- n-decane (C₁₀H₂₂): r2SCAN+rVV10 B/G 1.81, vl 4.18 km/s, S-wave velocity VS 2.36 km/s, Debye-averaged speed of sound 2.62 km/s, θD 403 K, glass limit of κ_lat 1.3 W/mK
- monoclinic Pt₂SnGe₂ (C2/m): r²SCAN (remark: metallic, and in good metals electrons carry most of the heat) B/G 2.85, vl 3.99 km/s, S-wave velocity VS 1.95 km/s, Debye-averaged speed of sound 2.19 km/s, θD 245 K, glass limit of κ_lat 0.62 W/mK
- SrPt2O6 (P-31m): r²SCAN (remark: metallic, and in good metals electrons carry most of the heat) B/G 2.59, vl 4.52 km/s, S-wave velocity VS 2.28 km/s, Debye-averaged speed of sound 2.56 km/s, θD 315 K, glass limit of κ_lat 0.87 W/mK
- epsilon-gallium telluride: r2SCAN+rVV10 B/G 1.54, vl 3.01 km/s, S-wave velocity VS 1.78 km/s, Debye-averaged speed of sound 1.97 km/s, θD 188 K, glass limit of κ_lat 0.38 W/mK; vs lab value: GaTe (monoclinic, C2/m): Debye temperature 158 K
- orthorhombic Mg₃ScS₄ (Cmmm): r²SCAN (remark: metallic, and in good metals electrons carry most of the heat) B/G 1.50, vl 7.09 km/s, S-wave velocity VS 4.22 km/s, Debye-averaged speed of sound 4.67 km/s, θD 532 K, glass limit of κ_lat 1.3 W/mK
- Ruddlesden–Popper Li₂SrTa₂O₇ (Cmcm): r²SCAN B/G 1.42, vl 6.06 km/s, S-wave velocity VS 3.65 km/s, Debye-averaged speed of sound 4.03 km/s, θD 528 K, glass limit of κ_lat 1.4 W/mK
- trigonal Fe(CO₃)₂ (P-3): r2SCAN+U+rVV10 (remark: metallic, and in good metals electrons carry most of the heat) B/G 1.46, vl 5.07 km/s, S-wave velocity VS 3.03 km/s, Debye-averaged speed of sound 3.36 km/s, θD 460 K, glass limit of κ_lat 1.3 W/mK
- La3Pd3Sb4 (I-43d): r2SCAN+rVV10 (remark: metallic, and in good metals electrons carry most of the heat) B/G 3.55, vl 3.65 km/s, S-wave velocity VS 1.65 km/s, Debye-averaged speed of sound 1.86 km/s, θD 190 K, glass limit of κ_lat 0.45 W/mK